Simulation summary

r²SCAN run on Er₂FeC₄ in Ibam, no. 72 finished: mean Bader basin volume (Er) = 13.8 Å³, mean Bader basin volume (Fe) = 11.1 Å³, mean Bader basin volume (C) = 12.1 Å³
r²SCAN with HSE06 band edges run on orthorhombic perovskite YScO₃, Scᵢ (remark: further charges may be stable) finished: unpaired electrons (charge +3) = 0.00, unpaired electrons (charge +2) = 1, unpaired electrons (charge +1) = 0.00, unpaired electrons (charge 0) = 1